With MACE-MPA-0 (machine-learned potential), we obtain for lithium iodide (Fm-3m, #225) a unit cell volume of 221.6 Å³ and a number of atoms in the cell of 8.
Calculations on wurtzite cadmium sulfide (P6_3mc, #186) with LDA yield a unit cell volume (4 atoms) of 96.87 Å³.
With LDA, we obtain for hcp cobalt (P6_3/mmc, #194) a unit-cell volume (2 atoms) of 19.97 Å³.
Calculations on Ir2RhSi (I4/mcm) with PBE yield a volume of the conventional unit cell (Z = 4) of 222.2 Å³ and a volume per atom of 13.89 Å³.
With WC, we obtain for SnSiO4 (I41/amd) a conventional cell volume of 262.0 Å³ and a number of atoms in the cell of 24.
Calculations on NaLiHgSiSe4 (I-4) with PBEsol+D3(BJ) yield a cell volume of 396.7 Å³ and a number of formula units Z of 2.
With r2SCAN, we obtain for Ni6SiS2 (I-4m2, #119) a conventional cell volume of 217.4 Å³ and a number of atoms in the cell of 18.
With r2SCAN, we obtain for ZrRhGa (P-62m, #189) a volume of the unit cell of 152.5 Å³ and a number of atoms in the cell of 9.